First-principles data

[mBJ] Li6LaAs3 (R3m): calculated difference between the lowest direct gap and the fundamental band gap in mBJ = 0.50 eV